When SnIr4Sc5 (P4/mmm) is calculated with r2SCAN, the electron occupation of the 5p subshell per tin atom is 3.0 and the mean energy of the filled tin 5p states measured from the Fermi level is -3.10 eV.

We ran r2SCAN on Ag4AuSc5 (P4/mmm) and found that its ΔHf is -0.40 eV/atom.

We ran r2SCAN on Sc2PbZrO6 (R3) and found that its static relative permittivity is 27.3.

When mobile electrons in Ti2ZrBa3O9 (P-3m1) is calculated with HSE06+SOC, the maximum PF/τ at 300 K is 23 ×10¹⁰ W/(m K² s), the maximum PF/τ at 600 K is 64 ×10¹⁰ W/(m K² s) and the maximum PF/τ at 900 K is 97 ×10¹⁰ W/(m K² s).

When PdGeRuO6 (P42nm) is calculated with r2SCAN shifted to the HSE06 gap, the index of refraction at 589 nm for light polarized perpendicular to the c-axis is 3.74 and the refractive index at 589 nm for light polarized along c is 4.25.

We ran r2SCAN on the dilute limit of Se doping in famatinite Cu3SbS4 (remark: it replaces S) and found that its heat of solution ΔH_sol at the solubility limit is 0.20 eV and its volume change is 6.0 Å³ per solute atom.

We ran r2SCAN on MgNa2Cl4 (Pbam) (remark: without LO-TO splitting) and found that its maximum zone-center phonon frequency (no LO-TO splitting) is 341 1/cm.

When cubic Sc3InN (111)/rhombohedral Ca2Pt3O8 (0001) is calculated with r2SCAN+rVV10, the shortest nearest-neighbour distance across the interface is 1.91 angstrom and the interface dipole (ID) is 1.81 eV.